| Crystal | Symmetry | Functional | Result |
|---|---|---|---|
| Sn2TlCsF6 | Amm2 | hybrid DFT (HSE06) | calculated direct band gap 3.73 eV; calculated band-gap energy (incl. SOC) 3.44 eV; calculated minimum vertical band gap in the presence of SOC 3.57 eV |
| MgBiNaBr6 | P-31c | hybrid DFT (HSE06) | calculated direct band gap 4.45 eV; calculated band-gap energy (incl. SOC) 3.29 eV; calculated minimum vertical band gap in the presence of SOC 3.33 eV |
| CuAg2F4 | Cmmm | DFT (r2SCAN) | calculated direct band gap 0.97 eV |
| BSe | R3m | r²SCAN+rVV10 | calculated direct band gap 3.25 eV |